Simulation summary

| formula | space group | case | theory | remark | result |
|---|---|---|---|---|---|
| Ti2Te3 (titanium telluride) | R-3 | As dopant on a Te site (AsTe), 1 in every 18 substituted | r²SCAN | - | unit-cell parameter a 6.768 angstrom; unit-cell parameter c 18.96 angstrom; mean dopant-site bond length (CN = 4) 2.570 angstrom; volume change per atom -1.044 % |
| ScPtAl4Ge2 (scandium platinum aluminum germanide) | R-3m | - | r²SCAN | - | Ge 4s PDOS per atom integrated over occupied states 1.3; occupied Ge 4s band center relative to the Fermi level -9.09 eV; Ge 4p PDOS per atom integrated over occupied states 3.3; occupied Ge 4p band center relative to the Fermi level -3.13 eV |
| Sc0.38Hf0.33La0.29O1.67 glass | - | - | r²SCAN | a learned potential made the glass | static k value 22.0 |
| MnCoPtSn intermetallic | Pmmn | - | r²SCAN | with spin-orbit coupling | decomposition energy (negative if stable) 71 meV/atom |
| CeU2O6 | P-3m1 | - | r²SCAN+U | - | net spin moment 0.44 μ_B/atom |
| Ba4OSb2 | I4mm | - | r²SCAN+rVV10 | - | main component Vzz of the EFG tensor at O 3.26 ×10²¹ V/m²; asymmetry parameter of the electric field gradient at O 0.00; abs(CQ) for O 2.02 MHz; highest zero-field quadrupole resonance frequency of the O nuclei 0.605 MHz |
| ZnAl3 | P4/mmm | (110) surface, 8.0 Å film | HISS | doubtful | WF 4.56 eV |
| Rb2Tl2PbBr6 (rubidium thallium lead bromide) | C2/m | - | r²SCAN+rVV10 | - | occupied Pb 6s band centre relative to the VBM -6.51 eV; Pb 6p PDOS per atom integrated over occupied states 1.4; Br 4p PDOS per atom integrated over occupied states 5.5; occupied Br 4p band centre relative to the VBM -1.57 eV |